Task: estimate the DFT (PBEsol) result for NpLi3S4 in Pmmm.
Answer: unit cell volume (8 atoms) 146.5 Å³

Task: estimate the DFT (PBE) result for BiYSe in P4/nmm.
Answer: volume of the unit cell (6 atoms) 164.2 Å³

Q: What does r²SCAN+U give for Cs2Mn3InF12 in R-3m?
A: The cell volume (hexagonal axes, 54 atoms) is 935.8 Å³.

Task: estimate the r2SCAN meta-GGA result for Ni4SiGe3 in Pm.
Answer: unit cell volume 103.5 Å³, number of formula units Z 1 and volume per atom 12.94 Å³

Q: What does r2SCAN meta-GGA give for Y4Si2O7S3 in I4_1/amd?
A: The cell volume is 1859 Å³ and the number of formula units Z is 8.

Task: estimate the DFT (PBEsol) result for Si5C3Ge2 in Cm (remark: doubtful: it relaxed to a cell whose proportions differ from the given one's by over 8%).
Answer: volume of the unit cell 272.6 Å³ and number of atoms in the cell 20

Q: What does r2SCAN meta-GGA give for Cs2LiLuCl6 in Fm-3m?
A: The volume of the unit cell is 1126 Å³ and the number of atoms in the cell is 40.

Task: estimate the HSE06+D3 result for C20H46N2O2Zn2 in P-1.
Answer: conventional cell volume (72 atoms) 588.1 Å³